compound	space group	theory	vibrational free energy at 50 K [meV/atom]	vibrational free energy at 100 K [meV/atom]	vibrational free energy at 200 K [meV/atom]	vibrational free energy at 298 K [meV/atom]	vibrational free energy at 600 K [meV/atom]	vibrational free energy at 1000 K [meV/atom]
perovskite bismuth indate	Pna21	r2SCAN	51	49	35	13	-93	-291
monoclinic lead(II) phosphate	C2/c	r²SCAN+rVV10	72	69	53	31	-73	-264
orthorhombic La3Pd4Ge4	Immm	r2SCAN	21	15	-11	-49	-209	-481
orthorhombic CrO(PO4)	Pnma	r²SCAN+U	94	93	85	72	1	-145
monoclinic TeSe2	P21	r²SCAN+rVV10	20	12	-17	-58	-227	-511
orthorhombic LaBO3 (lanthanum borate)	Pnma	r2SCAN	90	88	79	64	-17	-175
monoclinic ZnCoP2O7	P21/c	r²SCAN+U	90	89	81	67	-7	-157
triclinic Fe14O15	P-1	r²SCAN+U	55	54	45	27	-65	-244